Calculated properties

GGA-PBEsol gives Sr3Au2 (R-3, rhombohedral) a volume of the conventional unit cell (hexagonal axes) of 1429 Å³ and a number of atoms in the cell of 45.

r²SCAN gives In6As2Se3S (C2) a volume of the conventional unit cell of 570.0 Å³ and a number of atoms in the cell of 24.

SevenNet-l3i5 (machine-learned potential) predicts that Mn2CoGe (F-43m) has a volume of the conventional unit cell (16 atoms) of 189.5 Å³.

r²SCAN gives HfMn6Ga2Sn4 (P6/mmm, hexagonal) a volume of the conventional unit cell of 231.4 Å³, a number of atoms in the cell of 13 and a volume per atom of 17.80 Å³.